1. InGaPAs (R3m): GGA-PBEsol cell volume (hexagonal axes) 288.6 Å³, number of atoms in the cell 12, volume per atom 24.05 Å³